At the PET-OMAD-S (machine-learned potential) level, CdHg3S2Se2 (space group P3m1) shows a unit cell volume (8 atoms) of 214.9 Å³ and a volume per atom of 26.86 Å³.